Simulation summary

- AlInAsSb in Pmm2, orthorhombic, -1.2% uniaxial strain along [010]: r2SCAN meta-GGA first-shell As bond distance (max.) 2.651 Å, avg. transverse strain ε_T 0.321 %